With MACE-MPA-0 (machine-learned potential), we obtain for Co$_3$Zn$_2$ [P4/mmm] a volume of the unit cell of 119.8 Å³ and a number of formula units Z of 2.